compound	space group	system	method	result	measured
Na2HgPb	F-43m	holes	HSE06 + spin-orbit coupling	Seebeck coefficient at 300 K (doping 1e+18 per cm³) -23 μV/K; Seebeck coefficient at 300 K (doping 1e+19 per cm³) -23 μV/K; Seebeck coefficient at 300 K (doping 1e+20 per cm³) -21 μV/K; Seebeck coefficient at 300 K (doping 1e+21 per cm³) 13 μV/K	-
tetragonal RuSrO3	I4/mcm, #140	-	TASK	net moment 0.4 μB per atom	RuSrO3 (Pnma): saturation moment per atom = 0.32 μB